chalcopyrite magnesium germanium diphosphide, valence-band holes by HSE06 + SOC -> maximum power factor divided by relaxation time at room temperature with a Seebeck coefficient magnitude of at least 100 μV/K 10 ×10¹⁰ W/(m K² s)
PtBa3S2 [Immm] by r2SCAN+rVV10 -> distance between the nearest barium and sulfur atoms 3.18 Å, distance between the nearest barium and platinum atoms 3.19 Å